With r²SCAN, we obtain for GeO8Sn3 in #71 a tin phonon band centre of 218 cm^-1, a germanium phonon band centre of 258 cm^-1 and an oxygen phonon band centre of 482 cm^-1.